DFT results

PBE run on VMo4B14 (R-3m) finished: magnetic moment = 0.00 μB/formula unit
PBE run on PdCoFe2 (P4/mmm) (remark: another spin order may be lower) finished: magnetic moment = 7.71 μB/formula unit
HSE06 run on Be4MgSrN4 (P4cc) finished: magnetic moment = 0.00 μB/formula unit
PBEsol+SOC run on BaRuGeO6 (P312) (remark: other calculations of this phase find no net moment) finished: total magnetic moment = 1.58 μB per formula unit
PBEsol run on ZnV3 (Cmmm) finished: net moment per formula unit = 0.00 μB
HSE06 run on TaHf2O5N (P21/c) finished: net magnetic moment = 0.00 μB/formula unit
r2SCAN+U+rVV10 run on CdMn2SnCl8 (P2/m) finished: net moment = 0.00 μB/formula unit
r2SCAN run on ReCrLa3O9 (P-1) finished: magnetic moment = 0.00 μB per formula unit
r2SCAN run on VSc2N3 (I4/mmm) finished: M_tot per f.u. = 0.00 Bohr magnetons
r2SCAN run on Zr2MgSc8 (C2/m) finished: M_tot per f.u. = 0.00 Bohr magnetons
r2SCAN run on Y8Si (Cmcm) finished: magnetic moment per formula unit = 0.00 μB
r2SCAN run on MnMg3Te4 (P-4m2) finished: magnetic moment = 0.00 μB per formula unit
r2SCAN run on BeCu2GeS4 (I-42m) finished: net magnetic moment = 0.00 μB per formula unit
rev-vdW-DF2 run on Ge2As2Te5 (P-3m1) finished: total moment μ_tot = 0.00 μB per formula unit
PBE run on α-quartz GeO2 (P3221) finished: total magnetic moment = 0.00 μB/formula unit
r2SCAN+rVV10 run on ReTlCl6 (C2/c) finished: magnetic moment per formula unit = 2.0 μB
r2SCAN run on K2MgSi (Cmcm) finished: net magnetic moment = 0.00 μB per formula unit
HSEsol run on pyrite-type MgTe2 (Pa-3) finished: total magnetic moment = 0.00 μB/formula unit
r2SCAN+rVV10 run on WBeO4 (I-4) finished: magnetic moment = 0.00 μB/formula unit
r2SCAN+U run on TiGeMoO6 (P42nm) finished: magnetic moment = 0.00 μB/formula unit
r2SCAN run on Sc5Al (P-6m2) finished: total spin moment = 0.00 μB/formula unit
r2SCAN run on La2NIBr2 (Ima2) finished: net moment = 0.00 μB/formula unit
r2SCAN run on Hf3NbMn8 (P3m1) finished: total magnetic moment = 0.00 μB per formula unit
PBEsol run on KPrO2 (R-3m) (remark: other calculations of this phase find no net moment) finished: total magnetic moment = 2.0 μB/formula unit